DFT results

| compound | space group | method | remark | result |
|---|---|---|---|---|
| Li4NAt | Pbcm | DFT (r2SCAN) | - | unit cell volume (24 atoms) 452.2 Å³ |
| RhCoHf2 | P4/mmm | DFT (PBEsol) | - | unit cell volume 63.48 Å³; number of atoms in the cell 4 |
| CsMg4Sb3 | P4/mmm | DFT (LDA) | - | unit cell volume (8 atoms) 240.9 Å³ |
| CuNiS2 | P-4m2 | r²SCAN+rVV10 | - | unit cell volume (Z = 1) 67.06 Å³ |
| Pd6NiCr | P4/mmm | MACE-MPA-0 (machine-learned potential) | not the ground state | unit cell volume (Z = 1) 117.8 Å³; volume per atom 14.73 Å³ |
| TcGaO4 | I4_1md | DFT (r2SCAN) | - | unit cell volume 250.3 Å³; number of formula units Z 4 |
| OsTeSe | Pmn2_1 | DFT (r2SCAN) | - | unit cell volume (Z = 2) 125.3 Å³ |
| ZnHf | Pm-3m | DFT (r2SCAN) | - | unit cell volume (2 atoms) 35.32 Å³ |
| rock-salt YSb | Fm-3m | B3LYP | - | unit cell volume (Z = 4) 247.4 Å³ |
| Pd3Pt2Fe3 | P-4m2 | DFT (PBEsol) | - | unit cell volume 109.8 Å³; number of formula units Z 1 |
| CdSrSbH | P3m1 | DFT (r2SCAN) | - | unit cell volume 96.52 Å³; number of formula units Z 1 |
| GaGe | F-43m | MACE-MPA-0 (machine-learned potential) | - | unit cell volume 194.5 Å³; number of formula units Z 4 |
| ZnCu2I2Cl2 | Cmm2 | DFT (LDA) | - | unit cell volume (14 atoms) 338.6 Å³ |
| TiGeC2 | P6_3mc | PET-OMat-S (machine-learned potential) | - | unit cell volume 103.0 Å³; number of atoms in the cell 8; volume per atom 12.88 Å³ |
| Rh4GeSb3 | Pm | DFT (r2SCAN) | - | unit cell volume 142.1 Å³; number of formula units Z 1 |
| Hg3As2Cl2 | P-1 | optB88-vdW | - | unit cell volume (7 atoms) 205.7 Å³ |
| GeSc3SbSe7 | P3m1 | rev-vdW-DF2 | - | unit cell volume 293.5 Å³; number of formula units Z 1; volume per atom 24.46 Å³ |
| CdNa2Br4 | Cmmm | r²SCAN+rVV10 | - | unit cell volume 395.5 Å³; number of formula units Z 2; volume per atom 28.25 Å³ |
| Hg3CdSSeTe2 | Cm | Stillinger-Weber (force field) | - | unit cell volume 479.2 Å³; number of atoms in the cell 16 |
| hexagonal MoP | - | CHGNet 0.3.0 (machine-learned potential) | - | unit cell volume 29.18 Å³; number of atoms in the cell 2; volume per atom 14.59 Å³ |
| Fe13La2Si4 | R3m | DFT (PBE) | - | unit cell volume (hexagonal axes) 772.4 Å³; number of atoms in the cell 57 |
| CaF2-type NiSi2 | - | DFT (LDA) | - | unit cell volume 154.1 Å³; number of formula units Z 4; volume per atom 12.84 Å³ |
| Ag5PO4F2 | Amm2 | DFT (r2SCAN) | - | unit cell volume 332.0 Å³; number of atoms in the cell 24 |
| ScYRb2Se4 | P2/m | DFT (LDA) | - | unit cell volume 217.4 Å³; number of atoms in the cell 8; volume per atom 27.17 Å³ |